With DFT-LDA, we obtain for Au₂HfNb₂Ta₃ in I4mm, #107 (remark: doubtful: it includes the strain energy of another functional's geometry) a ΔE_mix vs. P4/mmm Ta₂NbAu and P4/mmm Hf₂NbAu of -6.941 meV per atom.